{"compound": "Ta3Al3Bi4", "space_group": "P6/mmm, #191", "method": "r2SCAN+rVV10", "magnetic moment per formula unit [μB]": 0.00}
{"compound": "NiAs-type scandium monotelluride", "space_group": "P6_3/mmc, #194", "method": "r2SCAN", "magnetic moment per formula unit [μB]": 0.00}
{"compound": "Zr3WOs3Si2", "space_group": "P-62m, #189", "method": "r2SCAN", "magnetic moment per formula unit [μB]": 0.00}
{"compound": "AgCo3", "space_group": "Pmmm", "method": "r2SCAN", "remark": "another spin order may be lower", "magnetic moment per formula unit [μB]": 5.62}